Crystal  Symmetry  Method  Result
CrPd12Cu3 intermetallic  P4/mmm, No. 123  DFT (r2SCAN)  NN Pd–Cu separation 2.71 Å; shortest Pd–Pd bond length 2.71 Å; NN Cr–Pd separation 2.72 Å
Ta3SiN4  Pm-3m  DFT (r2SCAN)  NN Si–N separation 2.20 Å; NN Ta–N separation 2.20 Å
La3BiNTe  P21/m, No. 11  r²SCAN+rVV10  NN La–N separation 2.24 Å; NN La–Te separation 3.19 Å; NN La–Bi separation 3.21 Å
manganese sulfide Mn5S6  C2/m, No. 12  DFT (r2SCAN)  NN Mn–S separation 2.46 Å
ordered W0.5Mo0.5O2  P-1, No. 2  DFT (r2SCAN)  NN W–O separation 1.95 Å; NN Mo–O separation 1.99 Å
As5Te7At  Cm, No. 8  r²SCAN+rVV10  NN As–Te separation 2.64 Å; NN As–At separation 3.05 Å
Cs2MoO2F4  Cmc21, No. 36  DFT (r2SCAN)  NN Mo–O separation 1.72 Å; NN Mo–F separation 1.90 Å; NN Cs–F separation 3.06 Å
CaPd2AsP  I4/mmm  DFT (r2SCAN)  NN Pd–P separation 2.33 Å; NN Pd–As separation 2.57 Å; NN Ca–P separation 3.11 Å
lanthanum copper oxide La2Cu2O5  C2/c, No. 15  DFT (r2SCAN)  NN Cu–O separation 1.87 Å; NN La–O separation 2.38 Å
ZrPd8Al2 intermetallic  Immm, No. 71  DFT (r2SCAN)  NN Pd–Al separation 2.53 Å; NN Zr–Pd separation 2.72 Å
Nb5Pt  Cmmm  DFT (r2SCAN)  shortest Nb–Nb bond length 2.77 Å; NN Nb–Pt separation 2.82 Å
strontium copper phosphide SrCu2P4  I4/mmm, No. 139  DFT (r2SCAN)  shortest P–P bond length 2.23 Å; NN Cu–P separation 2.28 Å; NN Sr–P separation 3.28 Å